r2SCAN run on ScSeS in P2₁, monoclinic finished: unit cell volume = 125.3 Å³, number of atoms in the cell = 6